DFT results

- TiWCoAl6 (space group P2): vdW-DF2 density of states within about 0.2 eV of the Fermi energy 0.637 states/eV per atom
- C5H8NO3PS (space group P21/c): r²SCAN+rVV10 energy above the ground-state hull 135 meV/atom, cohesive energy 4.63 eV per atom, density 1.69 g/cc
- InAl5As4Bi2 (space group P3m1): LDA (remark: doubtful: it includes the strain energy of another functional's geometry) formation energy per atom -0.21 eV per atom
- Bi2Fe4O9 (space group Pbam), neutral O vacancy, site 2d at 0 0.5 0.5, O-rich: r²SCAN+U variation of the total magnetic moment 0.0 μ_B
- W3Cr on amorphous SiO2: r²SCAN (remark: a learned potential made the glass) WF_eff 4.196 eV, Φ_m,vac (separated metal slab) 4.281 eV
- DyNiCuSi2 (space group I-4m2): phonons alone in r²SCAN, at 300 K mean free path of conduction electrons at 300 K with the r2SCAN meta-GGA 11.1 nm
- Ba2(CN2)BrCl (space group Cm): r²SCAN+rVV10 Br 4p orbital occupancy per atom 5.8, bromine 4p band centre (filled states only, valence band top at zero) -2.03 eV, Cl 3p orbital occupancy per atom 5.8, chlorine 3p band centre (filled states only, valence band top at zero) -2.21 eV
- V4O5(AsO4)2 (space group P1): r²SCAN and HSE06 (remark: signs depend on the cell's orientation) piezoelectric matrix element d21 (strain-charge form) 2.0 pC/N, piezoelectric matrix element d22 (strain-charge form) -1.8 pC/N, piezoelectric matrix element d23 (strain-charge form) -1.0 pC/N, piezoelectric matrix element d24 (strain-charge form) 2.4 pC/N, piezoelectric matrix element d25 (strain-charge form) -3.8 pC/N, piezoelectric matrix element d26 (strain-charge form) -0.1 pC/N
- Au3GeSb2 (space group I4/mmm): r²SCAN Sb quadrupolar coupling constant C_Q (absolute value) 77.0 MHz, max. NQR freq. (Sb) 23.1 MHz
- TaOsSb (space group F-43m), (110)-oriented surface, 8.7 Å thick layer: LDA computed bandgap energy 0.00 eV
- BaAuSe3 (space group P21/m): r²SCAN+rVV10 zz component of the Ba electric-field-gradient tensor in its principal axis system 3.76 ×10²¹ V/m², asymmetry parameter of the electric field gradient at Ba 0.25, Ba quadrupolar coupling constant C_Q (absolute value) 21.4 MHz, max. NQR freq. (Ba) 10.8 MHz
- CH4N2O (space group P21212), at 2 GPa: HSE06+D3(BJ) mean atomic volume 7.5 Å³ per atom
- Sr2Zn (space group I4/mcm): r²SCAN phonon-limited basal-plane resistivity at 300 K 43.77 micro-ohm cm, phonon-induced electrical resistivity in the c direction at 300 K 60.35 micro-ohm cm, electron-phonon coupling strength λ 0.448, electron mean free path at 300 K 5.026 nm
- P6/mmm NdGa2(10-12) on F-43m InAs(100): r²SCAN+rVV10 shortest film–substrate distance 2.44 angstrom, interfacial dipole energy -2.46 eV
- SrPdTeO6 (space group P312), temperature: 300, mass of: Sr, mass: 138.9: Boltzmann equation in r²SCAN+rVV10, with Sr's mass set to 138.9 κ_l,avg (300 K, BTE, r2SCAN, mass of one element modified) 9.39 W/m-K, lattice thermal conductivity along the most conductive direction at 300 K (BTE, r2SCAN, atomic mass of one element changed) 11.34 W/m-K, r2SCAN BTE phonon thermal conductivity κ_ph in the direction of poorest heat conduction at 300 K, with one element assigned a different mass 5.48 W/m-K, lattice thermal conductivity anisotropy κ_max/κ_min at 300 K with one element's mass changed (BTE, r2SCAN) 2.07, direction-averaged κ_L at 300 K without isotope scattering (r2SCAN phonon BTE, modified atomic mass for one element) 9.57 W/m-K, r²SCAN BTE mode-averaged phonon linewidth normalized by frequency at 300 K with mass substitution on one element 0.71 %
- Cd4SeS3 (space group R3m): r²SCAN+rVV10 bulk modulus B 60 GPa
- Pt2RhAl (space group P4/mmm): HSE12 min. optical phonon freq. at Γ (imag. as negative) 99.62 cm⁻¹
- sodium amidoborane (NaBNH5) (space group Pbca), (001)-oriented surface: band alignment in G0W0 (on r²SCAN's bands) ionisation energy of the most stable surface (G₀W₀) 7.18 eV, EA (G0W0, most stable surface) -0.36 eV
- MgSc2HfO6 (space group R-3): HSE06+BSE binding energy of the first direct exciton 0.911 eV, E_opt (first bright exciton) 5.596 eV, RI at 589 nm (incl. excitons) 2.075
- barium disulfide (BaS2) (space group Immm), (010)-plane biaxial strain: +2.4%: WC computed direct band gap 1.064 eV
- Al6AsPS4 (space group C2/m), with the lattice vectors of Sc6AsPS4: GGA-PBEsol min. optical phonon freq. at Γ (imag. as negative) 58.71 cm⁻¹
- Ti5Cu (space group P-62m): r²SCAN avg. Bader vol. (Ti) 15.6 Å³, avg. Bader vol. (Cu) 19.6 Å³
- WO3 glass: r²SCAN+rVV10 (remark: a learned potential made the glass; the cells have voids) Born effective charge averaged over O atoms -1.81 e, Born effective charge averaged over W atoms 5.43 e
- C18H17NO3S (space group P-1): r²SCAN+rVV10 energy above the ground-state hull 216 meV/atom, cohesive energy 5.01 eV per atom, density 1.49 g/cc